r2SCAN+U run on YCrxP1−xO4 (x = 0.5) [I4122, no. 98], substitutionally disordered alloy finished: volume = 12.6 Å³ per atom
DFT-r2SCAN run on orthorhombic ZnMg14CuO16 [Pmmm, no. 47] finished: volume = 9.3 Å³ per atom
r2SCAN+rVV10 run on C8H12N2O3 [P21] finished: volume = 7.5 Å³ per atom
BLYP run on Ca6Mg2CN [P4/mmm], at 0.5 GPa finished: volume = 26.6 Å³ per atom